DFT results

compound & symmetry & case & functional & remark & result \\
\hline
Co3FeS4 & P-43m & - & r²SCAN & - & bulk elastic modulus 45 GPa \\
W2N & P63/mmc & +1.5% biaxial strain in the (10-10) plane & r²SCAN & - & lowest q = 0 optical phonon frequency ν_opt (minus sign if imaginary) 50.42 1/cm \\
BaCdOS & - & (11-20) slab, roughly 8 angstroms thick, using the ordered phase's crystallographic axes, outermost barium atoms replaced by strontium & PBEsol & - & mean nearest-neighbour distance 2.248 Å; z_max − z_min of the atomic positions 6.333 Å; distance from a substituted site to the nearest host atom in the film 2.265 Å \\
Sr₂SeS & R-3m, No. 166 & - & r2SCAN+rVV10 & - & K/G 1.51; longitudinal sound velocity v_L 4.79 km/s; transverse acoustic velocity 2.84 km/s; average elastic wave velocity v_m 3.15 km/s; Debye characteristic temperature 306 K; minimum phonon thermal conductivity 0.62 W/(m·K) \\
In₂CuTiS₄ & Amm2, No. 38 & in the unit cell of In₂CuMnS₄ & PBEsol & - & density of states N(E) averaged over approximately E_F ± 0.2 eV 0.510 states/eV per atom; spin polarisation of the electronic states near the Fermi level 29.07 %; maximum local spin moment 0.404 μB \\
LaIrP2 & R-3m & - & r²SCAN & - & lightness (L*) 73; a* value 2; CIELAB yellow-blue coordinate b* 1; chroma (C*_ab) 2 \\
As2TeSe2 & C2/m & - & r2SCAN+rVV10 & - & modulus of rigidity (G) 18 GPa; elastic modulus (E) 45 GPa \\
CsTlAs & C2/m, No. 12 & - & r2SCAN+rVV10 & - & conduction-band effective mass at 25° from the c axis 0.17 m₀; conduction-band effective mass along b 0.24 m₀; electron mass 24° off the [101] direction 0.46 m₀ \\
BaSO₄ & Pnma, No. 62 & Oᵢ & DD-RSH-CAM & - & charge-state transition level (-/2-) referenced to the VBM 6.55 eV; charge-state transition level (-/2-) under the CBM 4.11 eV \\
Zn₂MnI₆ & C2/m, No. 12 & - & r2SCAN+U+rVV10 & - & Mn spin moment magnitude (with SOC) 4.60 μB \\
MoP₂O₈ & P2₁2₁2, No. 18 & - & r2SCAN+rVV10 and r2SCAN & - & elastic constant C44 11.1 GPa; elastic constant C55 9.1 GPa; elastic constant C66 78.4 GPa \\
tetragonal CdP₂ & - & Se_P, Wyckoff site 8b, x = 0.02, y = 0.02, z = 0.63, growth conditions minimizing the defect formation energy & r2SCAN with HSE06 band edges & further charges may be stable & ΔE_f(q = +1) with the Fermi energy at the VBM 0.40 eV; ΔE_f(q = 0) with the Fermi energy at the VBM 1.98 eV; ΔE_f(q = -1) with the Fermi energy at the VBM 3.54 eV \\
Tl5PaTe4 & C2/m & - & r2SCAN+rVV10 & - & V/N 34.1 A^3/atom \\
C₇H₈Cl₃N₄ORe & P-1, No. 2 & - & r2SCAN+rVV10 & - & mean Bader atomic volume of rhenium 12.0 Å3; mean Bader atomic volume of carbon 10.2 Å3; mean Bader atomic volume of oxygen 17.0 Å3; mean Bader atomic volume of nitrogen 10.2 Å3; mean Bader atomic volume of hydrogen 5.7 Å3; mean Bader atomic volume of chlorine 30.9 Å3 \\
CrSn₂O₆ & P4₂/mnm, No. 136 & -2.4% uniaxial strain parallel to [110] & WC & - & magnetization M 0.22 μB/atom \\
Zr₂Rh₃In₂ & R-3m, No. 166 & - & r²SCAN & - & density of states at the Fermi level 0.29 per eV per atom \\
Ag37Bi2 & P-3 & - & r²SCAN & - & E_form 0.02 eV atom⁻¹ \\
InGeSe & R-3m, No. 166 & S_Se, at the defect's most favorable μ limit & r2SCAN+rVV10 with HSE06 band edges & - & defect formation energy E^f for a mid-gap Fermi level 0.07 eV \\
pyrochlore Bi2Sn2O7 & Fd-3m & (100) surface, ending in half a plane of Bi2Sn2 over O & r²SCAN & - & occupied surface-state energy relative to the VBM 0.21 eV; bulk CBM minus lowest unoccupied surface-state energy 0.33 eV; directionally averaged tensile surface stress -2.7 N/m \\
cubic BaMoO₃(100) on top of zinc-blende aluminum antimonide (100) & - & - & r2SCAN+rVV10 & - & shortest interfacial contact distance 1.81 Å; interface dipole Δ -1.54 eV \\
LaSc2Ge3 & Cmcm & - & r²SCAN & - & E_form -0.81 eV atom⁻¹ \\
La–Zr–Hf–Ti–O glass (23.5 at.% La, 6 at.% Zr, 4.5 at.% Hf, 3.4 at.% Ti and 62.8 at.% O) & - & - & r2SCAN+rVV10 & a learned potential made the glass & ρ 6.31 g/cm3 \\
Ru₂Ir & P-6m2, No. 187 & - & r²SCAN & - & lowest q = 0 optical phonon frequency ν_opt (minus sign if imaginary) 80.68 1/cm \\
rock-salt neodymium antimonide (100)/tetragonal tin dioxide (100) contact & - & - & r2SCAN+rVV10 with HSE06 band edges & this method failed a lab check: a barrier's change between two metals on one substrate; 4f levels left out & Φ_Bn -0.569 eV; Φ_Bp 3.42 eV \\
CrIrTe₄ & C2/m, No. 12 & - & r2SCAN+rVV10 & - & d ln M/d ln V 0.22; incompressibility K 44.3 GPa \\
Ba₇Al₄Ge₉ & Fmm2, No. 42 & - & r²SCAN & - & V/N 29.1 A^3/atom \\
TlMnSbCl6 & P312 & - & r2SCAN+U+rVV10 & - & NN Mn–Cl separation 2.55 Å; NN Sb–Cl separation 2.66 Å; NN Tl–Cl separation 3.15 Å \\
C₇H₂Cl₃N & P2₁/c, No. 14 & - & r2SCAN+rVV10 & - & electric field gradient V_zz at N -1.57 ×10²¹ V/m²; electric field gradient asymmetry η at the nitrogen nucleus 0.93; modulus of the nitrogen nuclear quadrupole coupling e²Qq/h 0.777 MHz; max. NQR freq. (N) 0.764 MHz \\
Ba₂PdO₃ & Immm, No. 71 & - & r²SCAN & - & Bader partial charge averaged over Ba sites 1.51 e; Bader partial charge averaged over Pd sites 0.72 e; Bader partial charge averaged over O sites -1.25 e \\
1T-PdSe₂ & - & under an applied pressure of 4 GPa & rVV10 & doubtful: the k-mesh, or the interpolation on it, may be too coarse & lowest q = 0 optical phonon frequency ν_opt (minus sign if imaginary) 101.5 1/cm \\
Cs₂PbCl₆ & Fm-3m, No. 225 & p-type conduction & r2SCAN + SOC & - & thermopower at 600 K for a doping level of 1e+18 cm⁻³ 802 uV/K; thermopower at 600 K for a doping level of 1e+19 cm⁻³ 604 uV/K; thermopower at 600 K for a doping level of 1e+20 cm⁻³ 406 uV/K; thermopower at 600 K for a doping level of 1e+21 cm⁻³ 210 uV/K \\
AuI & P4₂/ncm, No. 138 & - & HSE06 & - & ion-clamped dielectric constant 6.07; refractive index n 2.46; optical birefringence 0.115; optical reflectivity at photon energies below E_g 0.179; optical polarizability 9.57 Å³ per formula unit \\